Ni1 Pt2 Sn3 Y3 [P-62m] / DFT (r2SCAN) / average imaginary part of the interband relative permittivity (800–2500 nm) 26
C<sub>16</sub>H<sub>8</sub>F<sub>2</sub>N<sub>2</sub>O<sub>2</sub> [P2<sub>1</sub>/c] / r2SCAN+rVV10 / number of 2p electrons per carbon atom in filled states 2.5 / occupied C 2p band centre relative to the VBM -5.77 eV / number of 1s electrons per hydrogen atom in filled states 0.6 / occupied H 1s band centre relative to the VBM -7.12 eV / number of 2p electrons per oxygen atom in filled states 4.6 / occupied O 2p band centre relative to the VBM -4.28 eV
Ca2MgAl [P4/mmm] / DFT (r2SCAN) / average QTAIM atomic volume of Ca 16.6 Å^3 / average QTAIM atomic volume of Mg 38.0 Å^3 / average QTAIM atomic volume of Al 41.8 Å^3
Am1 Cs2 I6 Li1 [Fm-3m] / r2SCAN+rVV10 / N<sub>V</sub> (300 K) 1.6e+20 cm^-3 / valence-band separation E<sub>v1</sub> − E<sub>v2</sub> within the VBM spin channel 0.00 eV / absolute energy difference between the majority- and minority-spin VBMs 0.35 eV
Ag1 In1 S4 Si1 [I-4] / DFT (r2SCAN) / frequency of the most intense Raman mode 278 cm-1 / area % of the strongest Raman peak 58 / scattering efficiency of the most intense Raman band 2400 ×10⁻⁹ per cm per sr / Raman scattering efficiency dS/dΩ summed over all modes 4200 ×10⁻⁹ per cm per sr / average high-frequency dielectric constant ε<sub>∞</sub> 5.41
Ga1 N3 Sr3 [P6<sub>3</sub>/m] / DFT (r2SCAN) / frequency of the most intense Raman mode 135 cm-1 / area % of the strongest Raman peak 36 / scattering efficiency of the most intense Raman band 1300 ×10⁻⁹ per cm per sr / Raman scattering efficiency dS/dΩ summed over all modes 3500 ×10⁻⁹ per cm per sr / average high-frequency dielectric constant ε<sub>∞</sub> 6.07
Au6 Bi1 Zn1 [P4/mmm] / DFT (r2SCAN) / heat of formation 0.0 eV/atom
Ca1 Se2 Tl2 [Ibam] / hybrid DFT (HSE06) / calculated E<sub>g</sub> (direct) 1.65 eV / calculated band gap including spin-orbit coupling 1.46 eV